First-principles data

With DFT (PBEsol), we obtain for cubic Ba2GaTaO6 in Fm-3m, cubic a B_0 of 169 GPa.
With r2SCAN meta-GGA, we obtain for hexagonal Y3Mg3RhCuGa in P-6, hexagonal a calculated bandgap of 0.0 eV.